DFT results

Formula	Symmetry	Functional	Result
La2PdCuSi2	P-6m2	r2SCAN	hyperbolic window width 0.00 eV; average imaginary part of the interband relative permittivity (800–2500 nm) 36
TlLu(CO3)2	C2/c	r2SCAN	C11 96.5 GPa; C12 83.7 GPa; C13 20.4 GPa; C22 153 GPa; C23 6.6 GPa; C33 58.0 GPa
TlSmS2	R-3m	r²SCAN+rVV10 shifted to the HSE06 gap	real part of the refractive index at 589 nm with the electric field perpendicular to c 2.73; index of refraction along c at a wavelength of 589 nm 2.79
MnRh2O4	Fd-3m	r²SCAN+U	magnetic moment per atom 0.0 μ_B/atom